Computed values

| Compound | Symmetry | System | Functional | Result |
|---|---|---|---|---|
| CdAl2SeS3 | Pc | - | DFT (r2SCAN) | volume 23.8 Å³ per atom |
| KGeI3 | Cc | - | r2SCAN+rVV10 | volume 37.3 Å³ per atom |
| AlAsO4 | I-4 | -1% uniaxial strain along [001] | DFT (PBEsol) | static dielectric constant κ 4.3 |
| RbPt2B | P4/mmm | - | DFT (PBEsol) | volume 23.0 Å³ per atom |
| K2Au3Tl | P63/mmc | - | DFT (PBEsol) | heat of formation -0.15 eV atom⁻¹ |
| SrPt3Ga2 | P6/mmm | - | DFT (r2SCAN) | density ρ 12.24 g/cc; formation energy with respect to competing phases -64 meV per atom; cohesion energy 5.03 eV atom⁻¹; DOS(E_F) 0.21 per eV per atom |
| CuMg(OH)4 | Pm | - | r2SCAN+D3 | total magnetic moment per atom 0.00 μ_B/atom |
| Si3C5 | P-43m | - | DFT (PBE) | heat of formation 0.15 eV atom⁻¹ |